Calculations on CH₂Br₂ (C2/c, no. 15) with rVV10 (remark: doubtful) yield a hole eff. mass (directional harmonic avg.) of 1.846 mₑ.
With HSE06 hybrid DFT, we obtain for KMg₂BO₃Br₂ (R32, no. 155) a hole eff. mass (directional harmonic avg.) of 2.293 mₑ and a largest normal-mode wavenumber at the simulation cell's Brillouin-zone center of 1282 1/cm.